DFT results

Calculations on CaMn4Sn6 (I-42m, #121) with r2SCAN yield a mean Bader charge (Ca) of 1.40 e, a mean Bader charge (Mn) of 0.19 e and a mean Bader charge (Sn) of -0.36 e.
Calculations on Ge5Si11 (P1, #1) with r2SCAN yield a gap slope with pressure of -16.8 meV/GPa, a calculated gap slope with log volume of 1.50 eV, a calculated least direct gap slope with log volume of 1.26 eV and a hydrostatic bulk modulus of 89.2 GPa.
With r2SCAN, we obtain for BaLa2PdO5 (P4/mbm, #127) (absolute temperature 300 K) a median free path (heat carriers) of 5.8 nm, a median speed (heat carriers) of 2.3 km/s and a median lifetime (heat carriers) of 3.3 ps.
With r2SCAN+rVV10 with HSE06 band edges, we obtain for BAs (110) on top of AlInP2 (112) [zincblende (110)] a valence offset (film less substrate) of 1.19 eV and a conduction offset (film less substrate) of 0.762 eV.
Calculations on Gd5Sb3 (P63/mcm, #193) with r2SCAN+rVV10 yield a states at Fermi level with spin-orbit coupling of 0.46 per eV per atom.
With r2SCAN+D4, we obtain for Al4S4TeSe (Imm2) a static dielectric constant of 7.0.
Calculations on F replacing S (FS) in Mg4CdS5 (I-4m2, #119) (Wyck. 4f, x/a = 0, y/b = 0.5, z/c = 0.05) with r2SCAN with HSE06 band edges yield a zero phonon line (hole capture at charge -1) of 2.34 eV, a relaxation energy (hole capture at charge -1) of 0.88 eV, a mean phonon energy (hole capture at charge -1) of 24 meV, a lower bound on the Huang Rhys factor (hole capture at charge -1) of 36.7, a classical barrier to nonradiative capture (hole capture at charge -1) of 0.61 eV and an emission peak if radiative (hole capture at charge -1) of 1.46 eV.
With r2SCAN+rVV10 with HSE06 band edges, we obtain for CsPbCl3 (100) on top of SmSF (001) (remark: 4f levels left out) a valence offset (film less substrate) of 0.498 eV and a conduction offset (film less substrate) of 0.0119 eV.
Calculations on Sr4CuAuBi2 (P4/mmm, #123) with optB88-vdW yield a formation energy of -0.81 eV/atom.
With r2SCAN, we obtain for CuSc3O5 (P-6m2, #187) a magnetic moment of 0.00 μB/atom.
With r2SCAN, we obtain for Ti3CdC2 (R-3m, #166) a shear strain at the peak stress of 10 % and an ideal shear strength of the (001) planes along a of 3.9 GPa.
Calculations on TiNbAs (Pmmn, #59) with r2SCAN yield a states at the Fermi level per eV per atom of its element (Ti 3d) of 1.07, a states at the Fermi level per eV per atom of its element (Nb 4d) of 0.49, a states at the Fermi level per eV per atom of its element (As 4s) of 0.010 and a states at the Fermi level per eV per atom of its element (As 4p) of 0.084.